Computed values

Task: estimate the r2SCAN+rVV10 result for NbNBr2 [P4bm, #100].
Answer: field gradient Vzz at Br 26.17 10²¹ V/m², asymmetry η of the gradient at Br 0.88, quadrupole resonance frequency of ⁷⁹Br 109.6 MHz and quadrupole coupling of ⁷⁹Br 195.3 MHz